DFT (r2SCAN) predicts that CaRhRuO6 in P-31c has a calculated min. direct gap of 0.18 eV.
r²SCAN+rVV10 gives GaMo3Te3 in P63/m, hexagonal a DOS-weighted average of E − EF over occupied Te 5s states of -12.03 eV, an occupation n_5p per Te atom of 4.3 and a DOS-weighted average of E − EF over occupied Te 5p states of -3.58 eV.
DFT (r2SCAN) predicts that RhSn on c-BN(001) has an interfacial energy γ of 4.73 J m-2.
r²SCAN with HSE06 band edges gives germanium incorporated on the boron sublattice in YBS3O12 in C2/c, monoclinic (in the growth that favours it most) a formation energy E_f of the defect with charge +1 for a Fermi level at the top of the valence band of -1.49 eV, a formation energy E_f of the defect with charge 0 for a Fermi level at the top of the valence band of 2.23 eV and a formation energy E_f of the defect with charge -1 for a Fermi level at the top of the valence band of 5.54 eV.
r²SCAN+rVV10 and r²SCAN predicts that CdSbP in C2, monoclinic has an αe of 0.295, a polaronic binding energy of a conduction electron of 4.4 meV, an electron effective mass including polaronic renormalisation of 0.24 m_e, a hole Fröhlich parameter αh of 0.334, a polaron binding energy for holes of 5.0 meV and a polaron effective mass mp* (holes) of 0.18 m_e.
DFT-PBEsol gives Mg2CdO3 in P-3m1, trigonal (at 2 GPa) (remark: doubtful) a c-axis lattice thermal conductivity at room temperature of 7.921 W m-1 K-1.
r²SCAN + SOC gives hole carriers in Nd2O2S in P-3m1, trigonal a peak τ-scaled power factor σS²/τ at room temperature of 9.8 ×10¹⁰ W/(m K² s), a peak τ-scaled power factor σS²/τ at 600 K of 25 ×10¹⁰ W/(m K² s) and a peak τ-scaled power factor σS²/τ at 900 K of 40 ×10¹⁰ W/(m K² s).
r²SCAN shifted to the HSE06 gap gives Mg2Zr5O12 in P-1, triclinic a threshold energy for direct absorption of 1 per micrometer of 5.75 eV, a calculated absorption edge offset above Eg of 0.04 eV, a threshold energy for direct absorption of 10 per micrometer of 6.05 eV, a coefficient of direct absorption for 589 nm light of 0.00 per μm and an ideal PCE at 0.5 μm absorber thickness (direct transitions only) of 0.0 %.